Simulation summary

Crystal, Space group, System, Functional, Result
HfZrZn2, Fm-3m, -, r2SCAN, elastic constant (C11) 157 GPa; elastic constant (C12) 102 GPa; elastic constant (C44) 83.9 GPa
NaCeP4O12, P2_1/c, -, r2SCAN+U, site moments (Ce) 0.95 μB
Ti4GeN3, P6_3/mmc, -, r2SCAN, density 5.73 g/cm³; energy above competing phases 10 meV/atom; cohesive energy 6.24 eV/atom; states at Fermi level 0.45 per eV per atom
alpha-Al2O3, -, Ge–O complex (Ge_Al–O_i), HSE06, net spin moment (charge +2) 1 μB; net spin moment (charge +1) 0 μB; net spin moment (charge -1) 0 μB; net spin moment (charge -3) 0 μB